Computed values

formula  space group  case  method  remark  result
Sr2LuSbO6  C2/m  -  HSE06  -  calculated minimum direct band gap 5.561 eV; median of the energy distribution of optical transitions 10.88 eV
WC(10-10) with a Ru(10-10) overlayer  -  -  r2SCAN+rVV10  -  work of separation W_sep 5.54 J m⁻²; minimum distance across the interface d_min 1.90 Å; interfacial contact potential -0.722 eV
Ag2AlGeS4  I-4  -  r²SCAN  -  magnitude of the Ge quadrupole coupling constant 4.19 MHz; Ge NQR frequency ν_NQR (highest line) 0.698 MHz; Vzz(S) 7.67 ×10²¹ V/m²; asymmetry parameter of the electric field gradient at S 0.71; magnitude of the S quadrupole coupling constant 12.9 MHz; S NQR frequency ν_NQR (highest line) 6.96 MHz
UAl2  Fd-3m  (100) surface, ending in half a plane of Al over U  r²SCAN  -  surface energy 1.55 J m⁻²
Ag2InGaTe2Se2  C2  holes  HSE06 + SOC  -  Seebeck coefficient at 300 K and a carrier concentration of 1e+18 cm⁻³ 442 μV K⁻¹; Seebeck coefficient at 300 K and a carrier concentration of 1e+19 cm⁻³ 263 μV K⁻¹; Seebeck coefficient at 300 K and a carrier concentration of 1e+20 cm⁻³ 124 μV K⁻¹; Seebeck coefficient at 300 K and a carrier concentration of 1e+21 cm⁻³ 38 μV K⁻¹
monoclinic Pr5O4(TeO3)2Br3  C2/m, No. 12  -  r²SCAN  -  electron DOS effective mass 2.4 m_e; conduction band effective density of states Nc at 300 K 9.6e+19 cm^-3; E_CB2 − E_CB1 0.55 eV; hole eff. mass 2.7 m_e; mdh* 7.3 m_e; effective density of states at the valence band edge at 300 K 5e+20 cm^-3
orthorhombic SrAl2S4  Cccm, No. 66  at 300 K  r²SCAN  -  lattice thermal conductivity (kL) 4.3 W/(m K); κL (isotopically pure) 4.3 W/(m K); phonon thermal conductivity for a grain size of 100 nm 3.2 W/(m K); phononic thermal diffusivity 2.8 mm²/s; constant-volume heat capacity 1.51 MJ/(m³ K); mode-heat-capacity-weighted average anharmonic linewidth as a percentage of frequency 1.5
tetragonal ordered SrSe0.75S0.25  P4/mmm, No. 123  vacant selenium site, site 1c at 0.5 0.5 0  DD-RSH-CAM  further charges may be stable  E(2+/+) - E_VBM 1.93 eV; E_CBM - E(2+/+) 1.86 eV; E(+/0) - E_VBM 3.08 eV; E_CBM - E(+/0) 0.71 eV